We ran DFT-r2SCAN on Ta7Al6 in R-3m, rhombohedral and found that its bulk modulus B0 is 177 GPa.
We ran r²SCAN+rVV10 on Ca3Ag2Sn2P4 in P-3m1, trigonal and found that its bulk modulus B0 is 50 GPa.
When B2 TiZn is calculated with DFT-r2SCAN, the bulk modulus B0 is 126 GPa.
We ran r²SCAN+U on SrV10O15 in Cmce and found that its bulk modulus B0 is 172 GPa.
When V2Ru2CoPt3 in Fmmm, orthorhombic is calculated with DFT-PBEsol, the bulk modulus B0 is 296 GPa.
We ran DFT-r2SCAN on CaTi2VSb4 in Fmmm, orthorhombic and found that its bulk modulus B0 is 65 GPa.
When VB3 in R-3m is calculated with DFT-r2SCAN, the bulk modulus B0 is 230 GPa.
We ran r²SCAN+rVV10 on Hg2Sn2Sb3As in C2 and found that its bulk modulus B0 is 48 GPa.
When Er(ClO4)3 in P63/m, hexagonal is calculated with DFT-r2SCAN, the bulk modulus B0 is 36 GPa.
We ran r²SCAN+rVV10 on NaInBr4 in P212121 and found that its bulk modulus B0 is 14 GPa.
We ran DFT-r2SCAN on Hf3Zn2In in P4/mmm, tetragonal and found that its bulk modulus B0 is 113 GPa.
When AlC6As in P63mc, hexagonal is calculated with DFT-r2SCAN, the bulk modulus B0 is 33 GPa.
We ran DFT-r2SCAN on La4PdAu in P4/mcc, tetragonal and found that its bulk modulus B0 is 49 GPa.
When LiGaMo2O8 in P-1, triclinic is calculated with DFT-r2SCAN, the bulk modulus B0 is 61 GPa.
We ran DFT-r2SCAN on Ag3Au2In2 in C2/m, monoclinic and found that its bulk modulus B0 is 94 GPa.
We ran DFT-r2SCAN on FeNiPd4 in Cmmm, orthorhombic and found that its bulk modulus B0 is 185 GPa.